r2SCAN+rVV10 gives monoclinic C10H20I2N2O2Si2 (No. 14) a C 2p PDOS per atom integrated over occupied states of 3.0, a barycentre of the filled part of the C 2p band referenced to the valence band edge Ev of -4.99 eV, an O 2p PDOS per atom integrated over occupied states of 4.6, a barycentre of the filled part of the O 2p band referenced to the valence band edge Ev of -5.24 eV, an I 5p PDOS per atom integrated over occupied states of 5.6 and a barycentre of the filled part of the I 5p band referenced to the valence band edge Ev of -0.20 eV.

r²SCAN gives triclinic Zn4In2Ga5 (No. 2) a Ga 4s PDOS per atom integrated over occupied states of 1.3, a DOS-weighted average of E − EF over occupied Ga 4s states of -6.09 eV, a Ga 4p PDOS per atom integrated over occupied states of 2.3 and a DOS-weighted average of E − EF over occupied Ga 4p states of -3.82 eV.

r²SCAN gives ZnGaSn2 (R3m) a Sn 5s PDOS per atom integrated over occupied states of 1.6, a DOS-weighted average of E − EF over occupied Sn 5s states of -6.96 eV, a Sn 5p PDOS per atom integrated over occupied states of 2.7 and a DOS-weighted average of E − EF over occupied Sn 5p states of -3.25 eV.

r²SCAN predicts that MnFeOTe (P21/m) has a Mn 3d PDOS per atom integrated over occupied states of 5.2, a DOS-weighted average of E − EF over occupied Mn 3d states of -3.68 eV, a Fe 3d PDOS per atom integrated over occupied states of 6.5, a DOS-weighted average of E − EF over occupied Fe 3d states of -3.36 eV, an O 2p PDOS per atom integrated over occupied states of 5.2 and a DOS-weighted average of E − EF over occupied O 2p states of -5.65 eV.

r²SCAN predicts that tetragonal Cu2GeSiAs4 (No. 82) has a Cu 3d PDOS per atom integrated over occupied states of 9.7, a DOS-weighted average of E − EF over occupied Cu 3d states of -2.98 eV, a Ge 4s PDOS per atom integrated over occupied states of 1.4, a DOS-weighted average of E − EF over occupied Ge 4s states of -9.19 eV, a Ge 4p PDOS per atom integrated over occupied states of 2.4 and a Si 3p PDOS per atom integrated over occupied states of 2.5.

r2SCAN+rVV10 gives triclinic C9H14F5PSe (No. 2) a Se 4p PDOS per atom integrated over occupied states of 4.6, a barycentre of the filled part of the Se 4p band referenced to the valence band edge Ev of -0.77 eV, a F 2p PDOS per atom integrated over occupied states of 5.1 and a barycentre of the filled part of the F 2p band referenced to the valence band edge Ev of -6.82 eV.

r²SCAN gives tetragonal Mn3Co4As (No. 139) an As 4p PDOS per atom integrated over occupied states of 3.8 and a DOS-weighted average of E − EF over occupied As 4p states of -5.47 eV.

r²SCAN predicts that monoclinic Au12In5Si2 (No. 12) has an Au 5d PDOS per atom integrated over occupied states of 9.6, a DOS-weighted average of E − EF over occupied Au 5d states of -4.93 eV, an In 5s PDOS per atom integrated over occupied states of 1.4, a DOS-weighted average of E − EF over occupied In 5s states of -5.55 eV, an In 5p PDOS per atom integrated over occupied states of 2.1 and a DOS-weighted average of E − EF over occupied In 5p states of -3.95 eV.

r²SCAN predicts that tetragonal Nb4AlB (No. 124) has a Nb 4d PDOS per atom integrated over occupied states of 4.2, a DOS-weighted average of E − EF over occupied Nb 4d states of -2.01 eV, an Al 3p PDOS per atom integrated over occupied states of 2.3, a DOS-weighted average of E − EF over occupied Al 3p states of -2.69 eV, a B 2p PDOS per atom integrated over occupied states of 2.4 and a DOS-weighted average of E − EF over occupied B 2p states of -3.03 eV.

r²SCAN predicts that tetragonal Ir2MnGa (No. 123) has an Ir 5d PDOS per atom integrated over occupied states of 8.1, a DOS-weighted average of E − EF over occupied Ir 5d states of -3.29 eV, a Mn 3d PDOS per atom integrated over occupied states of 5.5, a DOS-weighted average of E − EF over occupied Mn 3d states of -3.04 eV, a Ga 4s PDOS per atom integrated over occupied states of 1.1 and a DOS-weighted average of E − EF over occupied Ga 4s states of -8.25 eV.

r²SCAN gives trigonal NbVGeC (No. 164) a Ge 4p PDOS per atom integrated over occupied states of 2.8, a DOS-weighted average of E − EF over occupied Ge 4p states of -3.51 eV, a C 2p PDOS per atom integrated over occupied states of 3.2 and a DOS-weighted average of E − EF over occupied C 2p states of -4.68 eV.

r²SCAN predicts that monoclinic MnIr2 (No. 8) has a Mn 3d PDOS per atom integrated over occupied states of 5.6, a DOS-weighted average of E − EF over occupied Mn 3d states of -3.02 eV, an Ir 5d PDOS per atom integrated over occupied states of 7.9 and a DOS-weighted average of E − EF over occupied Ir 5d states of -3.69 eV.

r²SCAN predicts that WFeSi (F-43m) has a W 5d PDOS per atom integrated over occupied states of 4.9, a barycentre of the filled part of the W 5d band referenced to the valence band edge Ev of -2.65 eV, a Fe 3d PDOS per atom integrated over occupied states of 7.0, a barycentre of the filled part of the Fe 3d band referenced to the valence band edge Ev of -1.92 eV, a Si 3p PDOS per atom integrated over occupied states of 3.0 and a barycentre of the filled part of the Si 3p band referenced to the valence band edge Ev of -3.50 eV.

r²SCAN predicts that ZrNiZn4 (Pmma) has a Zr 4d PDOS per atom integrated over occupied states of 3.6, a DOS-weighted average of E − EF over occupied Zr 4d states of -1.96 eV, a Ni 3d PDOS per atom integrated over occupied states of 9.0, a DOS-weighted average of E − EF over occupied Ni 3d states of -2.09 eV, a Zn 3d PDOS per atom integrated over occupied states of 10 and a DOS-weighted average of E − EF over occupied Zn 3d states of -7.39 eV.

r2SCAN+rVV10 predicts that C6H8N2O6 (C2/c) has a C 2p PDOS per atom integrated over occupied states of 2.3, a barycentre of the filled part of the C 2p band referenced to the valence band edge Ev of -5.33 eV, a H 1s PDOS per atom integrated over occupied states of 0.5, a barycentre of the filled part of the H 1s band referenced to the valence band edge Ev of -6.41 eV, an O 2p PDOS per atom integrated over occupied states of 4.8 and a barycentre of the filled part of the O 2p band referenced to the valence band edge Ev of -3.44 eV.

r²SCAN gives orthorhombic Ca2ZnZrS5 (No. 36) a Zn 3d PDOS per atom integrated over occupied states of 10, a barycentre of the filled part of the Zn 3d band referenced to the valence band edge Ev of -6.25 eV, a Zr 4d PDOS per atom integrated over occupied states of 2.6, a S 3p PDOS per atom integrated over occupied states of 5.1 and a barycentre of the filled part of the S 3p band referenced to the valence band edge Ev of -2.27 eV.

r²SCAN gives monoclinic NaMg3(HAsO4)2(AsO4) (No. 15) a H 1s PDOS per atom integrated over occupied states of 0.4, a barycentre of the filled part of the H 1s band referenced to the valence band edge Ev of -6.73 eV, an As 4s PDOS per atom integrated over occupied states of 0.5, a barycentre of the filled part of the As 4s band referenced to the valence band edge Ev of -8.41 eV, an As 4p PDOS per atom integrated over occupied states of 1.2 and a barycentre of the filled part of the As 4p band referenced to the valence band edge Ev of -4.54 eV.

r²SCAN gives AcMg2Ag (Cmcm) an Ac 6d PDOS per atom integrated over occupied states of 2.9, a DOS-weighted average of E − EF over occupied Ac 6d states of -1.72 eV, an Ac 5f PDOS per atom integrated over occupied states of 0.4, a DOS-weighted average of E − EF over occupied Ac 5f states of -1.71 eV, an Ag 4d PDOS per atom integrated over occupied states of 9.8 and a DOS-weighted average of E − EF over occupied Ag 4d states of -5.43 eV.

r2SCAN+rVV10 predicts that rhombohedral Rb4KTl3I8 (No. 166) has a Tl 6p PDOS per atom integrated over occupied states of 0.9, an I 5p PDOS per atom integrated over occupied states of 5.6 and a barycentre of the filled part of the I 5p band referenced to the valence band edge Ev of -0.99 eV.

r2SCAN+rVV10 predicts that Cs4InSbBr12 (P4/mmm) has a Cs 5p PDOS per atom integrated over occupied states of 6.0, a barycentre of the filled part of the Cs 5p band referenced to the valence band edge Ev of -6.75 eV, an In 5s PDOS per atom integrated over occupied states of 0.9, a barycentre of the filled part of the In 5s band referenced to the valence band edge Ev of -5.27 eV, an In 5p PDOS per atom integrated over occupied states of 1.5 and a Sb 5s PDOS per atom integrated over occupied states of 1.4.

r²SCAN gives monoclinic CsPb(BF4)3 (No. 8) a Cs 5p PDOS per atom integrated over occupied states of 6.0, a barycentre of the filled part of the Cs 5p band referenced to the valence band edge Ev of -3.88 eV, a Pb 6s PDOS per atom integrated over occupied states of 1.9, a barycentre of the filled part of the Pb 6s band referenced to the valence band edge Ev of -3.20 eV, a Pb 6p PDOS per atom integrated over occupied states of 0.6 and a barycentre of the filled part of the Pb 6p band referenced to the valence band edge Ev of -2.89 eV.

r²SCAN gives Mg2MoPd9 (P4/mmm) a Mo 4d PDOS per atom integrated over occupied states of 5.0, a DOS-weighted average of E − EF over occupied Mo 4d states of -3.13 eV, a Pd 4d PDOS per atom integrated over occupied states of 9.4 and a DOS-weighted average of E − EF over occupied Pd 4d states of -2.81 eV.

r²SCAN predicts that monoclinic In6Sn5 (No. 12) has a Sn 5p PDOS per atom integrated over occupied states of 2.4 and a DOS-weighted average of E − EF over occupied Sn 5p states of -2.93 eV.

r2SCAN+rVV10 gives monoclinic Ba6Bi2AsN (No. 14) an As 4s PDOS per atom integrated over occupied states of 1.8, a barycentre of the filled part of the As 4s band referenced to the valence band edge Ev of -8.72 eV, an As 4p PDOS per atom integrated over occupied states of 4.9, a barycentre of the filled part of the As 4p band referenced to the valence band edge Ev of -0.84 eV, a N 2p PDOS per atom integrated over occupied states of 4.8 and a barycentre of the filled part of the N 2p band referenced to the valence band edge Ev of -0.95 eV.

r²SCAN predicts that Ca4Ga2Ge5 (P2/m) has a Ga 4s PDOS per atom integrated over occupied states of 1.1, a DOS-weighted average of E − EF over occupied Ga 4s states of -7.17 eV, a Ga 4p PDOS per atom integrated over occupied states of 2.6, a DOS-weighted average of E − EF over occupied Ga 4p states of -3.11 eV, a Ge 4s PDOS per atom integrated over occupied states of 1.5 and a DOS-weighted average of E − EF over occupied Ge 4s states of -8.26 eV.

r²SCAN gives Rb2BO2(OH) (Pnma) a Rb 4p PDOS per atom integrated over occupied states of 6.0, a barycentre of the filled part of the Rb 4p band referenced to the valence band edge Ev of -9.80 eV, a H 1s PDOS per atom integrated over occupied states of 0.4, a barycentre of the filled part of the H 1s band referenced to the valence band edge Ev of -6.92 eV, a B 2p PDOS per atom integrated over occupied states of 1.1 and a barycentre of the filled part of the B 2p band referenced to the valence band edge Ev of -3.93 eV.

r²SCAN gives Ag2AuZn8 (C2/m) an Ag 4d PDOS per atom integrated over occupied states of 9.9, a DOS-weighted average of E − EF over occupied Ag 4d states of -5.30 eV, an Au 5d PDOS per atom integrated over occupied states of 9.8, a DOS-weighted average of E − EF over occupied Au 5d states of -5.07 eV, a Zn 3d PDOS per atom integrated over occupied states of 10 and a DOS-weighted average of E − EF over occupied Zn 3d states of -7.72 eV.

r2SCAN+rVV10 predicts that hexagonal Ra3GaN3 (No. 176) has a Ga 4s PDOS per atom integrated over occupied states of 1.0, a DOS-weighted average of E − EF over occupied Ga 4s states of -7.56 eV, a Ga 4p PDOS per atom integrated over occupied states of 1.3, a DOS-weighted average of E − EF over occupied Ga 4p states of -2.44 eV, a N 2p PDOS per atom integrated over occupied states of 4.6 and a DOS-weighted average of E − EF over occupied N 2p states of -1.31 eV.

r2SCAN+rVV10 gives orthorhombic SrHgGeS4 (No. 40) a Hg 5d PDOS per atom integrated over occupied states of 9.9, a barycentre of the filled part of the Hg 5d band referenced to the valence band edge Ev of -6.24 eV, a Ge 4s PDOS per atom integrated over occupied states of 1.2, a barycentre of the filled part of the Ge 4s band referenced to the valence band edge Ev of -10.16 eV, a Ge 4p PDOS per atom integrated over occupied states of 2.2 and a S 3p PDOS per atom integrated over occupied states of 4.9.

r²SCAN predicts that hexagonal La3ZnGa3Ge2 (No. 189) has a Ga 4s PDOS per atom integrated over occupied states of 1.2, a DOS-weighted average of E − EF over occupied Ga 4s states of -6.07 eV, a Ga 4p PDOS per atom integrated over occupied states of 2.1, a DOS-weighted average of E − EF over occupied Ga 4p states of -2.81 eV, a Ge 4s PDOS per atom integrated over occupied states of 1.3 and a DOS-weighted average of E − EF over occupied Ge 4s states of -8.23 eV.

r²SCAN predicts that LaRhIrSb2 (P4/nmm) has an Ir 5d PDOS per atom integrated over occupied states of 8.2, a DOS-weighted average of E − EF over occupied Ir 5d states of -3.14 eV, a Sb 5s PDOS per atom integrated over occupied states of 1.5, a DOS-weighted average of E − EF over occupied Sb 5s states of -10.36 eV, a Sb 5p PDOS per atom integrated over occupied states of 3.3 and a DOS-weighted average of E − EF over occupied Sb 5p states of -4.07 eV.

r2SCAN+rVV10 gives monoclinic Li3ZrCl7 (No. 8) a Zr 4d PDOS per atom integrated over occupied states of 2.4, a Cl 3p PDOS per atom integrated over occupied states of 5.5 and a barycentre of the filled part of the Cl 3p band referenced to the valence band edge Ev of -1.52 eV.